NbCoRhIn [F-43m]
functional: DFT (r2SCAN)
magnetisation μ0M: 0.37 T
spin polarisation at the Fermi level: 100 %

V4GeC2Sb [#187]
functional: DFT (r2SCAN)
principal EFG component Vzz at the Ge site: -17.2 ×10²¹ V/m²
EFG asymmetry parameter η at the Ge site: 0.00
magnitude of e²qQ/h at the Ge site: 81.3 MHz
highest Ge NQR frequency: 13.6 MHz
principal EFG component Vzz at the C site: 0.17 ×10²¹ V/m²
EFG asymmetry parameter η at the C site: 0.00

Ca2MnIr3 [#166]
functional: DFT (r2SCAN)
formation energy from the elements: -0.50 eV per atom

SrNiSn [C2/m]
functional: DFT-LDA
remark: doubtful: it includes the strain energy of another functional's geometry
formation energy from the elements: -0.46 eV per atom

orthorhombic copper germanium selenide, temperature: 300 K
functional: DFT (r2SCAN)
lattice thermal conductivity κL: 5.6 W/m·K
κ_lat without phonon-isotope scattering: 5.7 W/m·K
lattice contribution to the thermal conductivity with 100 nm grains: 2.8 W/m·K
lattice thermal diffusivity: 3.1 mm²/s
CV per unit volume: 1.83 MJ/(m³ K)
heat-capacity-weighted mean anharmonic linewidth relative to frequency (%): 2.7
measured: thermal conductivity = 2.4 W/(m K) (polycrystal, 298 K)

Zr5AgSn3 [#193], aluminum-on-silver substitution (AlAg), site fraction 1/4
functional: hybrid DFT (HSE06)
remark: doubtful: it includes the strain energy of another functional's geometry
substitution energy E_sub: -1.10 eV

LaTaGe3 [#194]
functional: DFT (r2SCAN)
incompressibility: 112 GPa

BaLaNi4Si2 [#187]
functional: DFT (r2SCAN)
principal EFG component Vzz at the Ba site: -24.8 ×10²¹ V/m²
EFG asymmetry parameter η at the Ba site: 0.00
magnitude of e²qQ/h at the Ba site: 142 MHz
highest Ba NQR frequency: 70.8 MHz
principal EFG component Vzz at the La site: -17.5 ×10²¹ V/m²
EFG asymmetry parameter η at the La site: 0.00